First-principles data

Compound; Space group; System; Functional; Result
HfV2TaC4; Pmm2; -; HSE06 hybrid DFT; ΔH_f -0.64 eV atom⁻¹
YLuH2O2S2; Pm, #6; (001) biaxial strain, ε = +1.2%; DFT (PBEsol); "hole conductivity effective mass (directional harmonic mean) 1.008 m_0; median energy of optical excitations 6.431 eV; total energy per atom referenced to zero strain 1.649 meV/atom; avg. in-plane stress (+ = tension) 1.661 GPa"
Pd2Co3Pt2Ni; I-4m2, #119; (100) biaxial strain, ε = -1.5%; PBEsol+DMFT; "long-time d-shell moment in the paramagnet (maximum over sites) 1.752 Bohr magnetons; maximum instantaneous local moment of a d shell 1.956 Bohr magnetons"
CaLaCrMoO6; Pc, #7; -; r²SCAN+U shifted to the HSE06 gap; "long-wavelength refractive index 2.35; high-frequency relative permittivity 5.53; refractive index at 589 nm 1.90; long-wavelength Δn 0.091; Δn at 589 nm 0.329; lowest photon energy with direct absorption coefficient α_dir ≥ 1 μm⁻¹ 1.76 eV"
Sr2Pd3CuSi2; P3m1, #156; -; r2SCAN meta-GGA; "average Bader volume per Sr atom 20.1 Å3; average Bader volume per Pd atom 22.9 Å3; average Bader volume per Cu atom 17.1 Å3; average Bader volume per Si atom 20.2 Å3"
Rb3Ca2USe6; C2/m, #12; -; r²SCAN+rVV10; "m_e* along b 3.8 m_0; m_e* along a 8.4 m_0; electron effective mass perpendicular to the ab plane 22 m_0"
TiMo5; Cmmm, #65; -; r2SCAN meta-GGA; "position of the reflectivity dip 400 nm; reflectivity at the bottom of the spectral dip 54 %"
SrTiGe3; P63/mmc; -; r2SCAN meta-GGA; "N_4d(E_F) of Sr in states/(eV·Sr atom) 0.13; N_3d(E_F) of Ti in states/(eV·Ti atom) 1.18; N_4s(E_F) of Ge in states/(eV·Ge atom) 0.008; N_4p(E_F) of Ge in states/(eV·Ge atom) 0.29"
ScNb3B8(0001) surface; P6/mmm, #191; -; r2SCAN meta-GGA; E_surf 3.43 J m⁻²
TiWRu3Co3; P4mm, #99; Mo dopant on a Ti site (Mo(Ti)), 1-in-4 replacement; r²SCAN+rVV10+SOC; average DOS within approximately ±0.4 eV of the Fermi level 0.980 states/eV per atom
Pd3Au2In8; Cmmm; -; r2SCAN meta-GGA; "position of the reflectivity dip 660 nm; reflectivity at the bottom of the spectral dip 63 %"
CaIn2F8; C2/m, #12; -; r2SCAN meta-GGA; "magnitude of the In quadrupole coupling constant 320 MHz; In NQR frequency ν_NQR (highest line) 51.2 MHz"
Ca2Pd3O8; C2/m, #12; -; r2SCAN meta-GGA; compression modulus 129 GPa
Tm3Pt4; R-3, #148; -; isotropic Eliashberg theory in r²SCAN; T_c obtained from the isotropic Eliashberg equations with the r²SCAN functional 0.0 K
Ag3Ga2AlSe6; I-4, #82; -; r2SCAN meta-GGA; elastic modulus c16 0.3 GPa
Nb2Ru; P4/mmm, #123; -; DFT (PBEsol); mean atomic volume 16.1 Å^3/atom